Calculations on Ba3Ir4Sn4 [I-43m, cubic] with PBEsol+SOC yield an electron-phonon coupling parameter λ_ep of 0.42, a percentage of the electron-phonon coupling constant λ from the three lowest branches of 15 %, a critical temperature for superconductivity of 0.30 K, a superconducting critical temperature T_c (anisotropic calculation) of 0.33 K, a McMillan superconducting critical temperature of 0.35 K and a T_c^AD of 0.35 K. Calculations on a native O interstitial in BaO6PdTe [P312, trigonal] with r²SCAN with HSE06 band edges yield a zero-phonon energy for electron capture at a centre of charge +1 of 2.26 eV, an E_rel (e⁻ capture at q = +1) of 0.85 eV, an average phonon energy for electron capture in charge state +1 of 66 meV, a lower bound on the HR factor for electron capture at charge +1 of 12.9, a classical NMP barrier (e⁻ capture, initial charge state +1) of 0.58 eV and a photoluminescence peak energy for radiative recombination of a conduction-band electron with the defect in charge state +1 of 1.40 eV. Calculations on BiF6Tl [Fm-3m, cubic] with PBEsol yield a direction-averaged hole mass m_h (harmonic mean) of 0.726 mₑ. Calculations on Ba3O14P2TeZn3 [P321, trigonal] with r²SCAN yield a n (E ⊥ c) of 1.767 and a refractive index n_c (E ∥ c) of 1.784. Calculations on La vacancy in SrLaAgSe2S [Cmcm] (in the growth that favours it most) with r²SCAN+rVV10 with HSE06 band edges (remark: further charges may be stable) yield a defect formation energy at the valence band maximum (q = +3) of 2.39 eV, a defect formation energy at the valence band maximum (q = +2) of 2.23 eV, a defect formation energy at the valence band maximum (q = +1) of 1.98 eV, a defect formation energy at the valence band maximum (q = 0) of 2.74 eV, a defect formation energy at the valence band maximum (q = -1) of 3.90 eV and a defect formation energy at the valence band maximum (q = -2) of 4.29 eV. With r²SCAN, we obtain for MgMn2AlGe2 [P4mm] an elastic tensor component C11 of 128 GPa, an elastic tensor component C12 of 36.1 GPa, an elastic tensor component C13 of 41.3 GPa, an elastic tensor component C33 of 161 GPa, an elastic tensor component C44 of 35.8 GPa and an elastic tensor component C66 of 40.2 GPa. Calculations on AuBa2InO4 [P4/mmm, tetragonal] with r²SCAN yield a bandgap (r2SCAN, SOC not included) of 2.06 eV. With r²SCAN, we obtain for MnO6PaPt [C2/c, monoclinic] a 1D u_rms(Mn) at 0 K of 0.039 angstrom, a 1D u_rms(Pt) at 0 K of 0.026 angstrom, a 1D u_rms(Pa) at 0 K of 0.028 angstrom and a 1D u_rms(O) at 0 K of 0.055 angstrom. With r²SCAN, we obtain for La4Cu6MnS10 [P-1] an energy above the convex hull of 6 meV atom⁻¹, a cohesive energy (E_coh) of 4.85 eV per atom and a volumetric mass density of 5.36 g cm⁻³. With HSE06+SOC, we obtain for n-type conduction in Ca3GeO [Pnma, orthorhombic] a (PF/τ)_max (600 K) of 13 ×10¹⁰ W/(m K² s) and a (PF/τ)_max (900 K) of 22 ×10¹⁰ W/(m K² s). Calculations on the Cu interstitial in α-zinc sulphate with HSE06 (remark: further charges may be stable; By its imaginary polar vibration the perfect crystal would distort at 0 K, and these numbers are for the undistorted form) yield a (1+/2+) charge transition level above the VBM of 2.37 eV and a (1+/2+) charge transition level below the CBM of 3.86 eV. Calculations on V8N(100) with a TbZn(110) overlayer with r²SCAN+rVV10 yield a work of separation W_sep of 3.56 J m-2, a shortest interatomic distance across the interface of 2.61 angstrom and a contact potential difference of -1.22 eV.